Computed values

crystal, space group, method, result
Zr2AsN, P4/mmm, DFT (r2SCAN), cell volume V 65.97 Å³; number of atoms in the cell 4
orthorhombic RuGa2, "Fddd, no. 70", DFT (r2SCAN), cell volume V (Z = 8) 335.9 Å³
orthorhombic W3Al5, "Pmmm, no. 47", DFT (PBEsol), cell volume V (Z = 1) 119.9 Å³; volume per atom 14.98 Å³
tetragonal RuPt4Pd3, "I4/mmm, no. 139", MACE-MPA-0 (machine-learned potential), cell volume V 243.7 Å³; number of atoms in the cell 16; volume per atom 15.23 Å³
defect chalcopyrite HgIn2Te4, -, r2SCAN+rVV10, cell volume V 492.0 Å³; number of formula units Z 2; volume per atom 35.14 Å³
tetragonal Pt2Si, "I4/mmm, no. 139", DFT (PBEsol), cell volume V 91.75 Å³; number of formula units Z 2
tetragonal Cs2Au2BrCl5, "I4mm, no. 107", r2SCAN+rVV10, cell volume V 598.0 Å³; number of formula units Z 2
orthorhombic Cd2Cl3Br, "Pmm2, no. 25", PET-OMat-S+D3(BJ) (machine-learned potential), cell volume V 160.6 Å³; number of formula units Z 1
Sr2Cu2ZnO2S2, I4/mmm, DFT (PBEsol), cell volume V (18 atoms) 274.8 Å³
CdInNO, Pmc21, SevenNet-l3i5 (machine-learned potential), cell volume V (8 atoms) 133.8 Å³; volume per atom 16.72 Å³
rhombohedral CsOsF6, "R-3m, no. 166", SOGGA, cell volume V (hexagonal axes) 444.9 Å³; number of atoms in the cell 24
tetragonal Ca2SmPbN, "P4/mmm, no. 123", DFT (PBE), cell volume V (5 atoms) 119.5 Å³
Eu3Sb4S9, Pnma, DFT-LDA, cell volume V 1427 Å³; number of atoms in the cell 64; volume per atom 22.30 Å³
triclinic In2SiS5, "P1, no. 1", r2SCAN+rVV10, cell volume V 1569 Å³; number of atoms in the cell 64; volume per atom 24.52 Å³
cubic V2IrAl, "F-43m, no. 216", DFT (r2SCAN), cell volume V 220.8 Å³; number of atoms in the cell 16
tetragonal MnFe3Ni, "I4mm, no. 107", DFT (PBEsol), cell volume V 108.4 Å³; number of formula units Z 2